First-principles data

[PET-OMat-S (machine-learned potential)] Mo₆CrNb [P4/mmm]: unit cell volume = 124.7 Å³, number of atoms in the cell = 8
[r2SCAN+U] NiZnGeO₄ [Imma]: unit cell volume (Z = 4) = 284.2 Å³
[r2SCAN meta-GGA] Cs₂BaSe₂O₆ [R3̄m]: unit cell volume (hexagonal axes) = 720.7 Å³, number of formula units Z = 3
[HSE06 hybrid DFT] RbC [Immm]: unit cell volume (8 atoms) = 244.9 Å³
[r2SCAN meta-GGA] TiZrN [I4₁md]: unit cell volume = 175.7 Å³, number of formula units Z = 4, volume per atom = 14.64 Å³
[r2SCAN meta-GGA] LiGeBO₃ [Cc]: unit cell volume = 290.2 Å³, number of atoms in the cell = 24, volume per atom = 12.09 Å³
[r2SCAN+rVV10] SiS [Cmc2₁]: unit cell volume = 176.6 Å³, number of formula units Z = 4
[rev-vdW-DF2] Sn₃VSe₈ [P3̄m1]: unit cell volume = 296.1 Å³, number of atoms in the cell = 12
[OFR2] Ta₂CN [P3̄m1]: unit cell volume (8 atoms) = 89.53 Å³
[DFT (PBEsol)] Sc6MgCdC2 [Fm-3m]: unit cell volume = 748.4 Å³, number of atoms in the cell = 40
[rev-vdW-DF2] AgSeF₅ [Fmm2]: unit cell volume (Z = 4) = 512.7 Å³
[optB88-vdW] L21 AlNbNi₂: unit cell volume (16 atoms) = 214.9 Å³, volume per atom = 13.43 Å³
[MACE-MPA-0 (machine-learned potential)] HgCdSe₂ [P4̄m2]: unit cell volume = 122.8 Å³, number of formula units Z = 1
[BEEF-vdW] InO₃H₃ [R3̄]: unit cell volume (hexagonal axes) = 814.0 Å³, number of atoms in the cell = 84, volume per atom = 9.690 Å³
[DFT (PBEsol)] A15 RhCr₃ [Pm3̄n]: unit cell volume = 95.62 Å³, number of atoms in the cell = 8, volume per atom = 11.95 Å³
[DFT-LDA] α-SnO [P4/nmm]: unit cell volume = 65.60 Å³, number of formula units Z = 2
[r2SCANh] PbZn₁₅Si₁₆As₁₆P₁₆ [C2]: unit cell volume = 2611 Å³, number of formula units Z = 2
[r2SCAN meta-GGA] CuYCa₂S₄ [C2/m]: unit cell volume = 694.7 Å³, number of atoms in the cell = 32
[HSE06 hybrid DFT] Zn2Si2P3As [C2]: unit cell volume = 315.2 Å³, number of atoms in the cell = 16
[r2SCAN meta-GGA] Sr2ThO4 [Pbam]: unit cell volume (Z = 2) = 238.7 Å³, volume per atom = 17.05 Å³
[HSE06+D3] Ga₂ZnSiSb₄ [I4̄2m]: unit cell volume = 431.5 Å³, number of formula units Z = 2, volume per atom = 26.97 Å³
[PET-MAD-S 1.6 (machine-learned potential)] CdPb₃S₂Se₂ [R3m]: unit cell volume (hexagonal axes, Z = 3) = 632.1 Å³
[PET-OMAD-S (machine-learned potential)] VZr₅C₂N₄ [P6̄m2]: unit cell volume (Z = 1) = 137.8 Å³
[r2SCAN meta-GGA] AgWZr [P4/nmm]: unit cell volume (Z = 2) = 112.4 Å³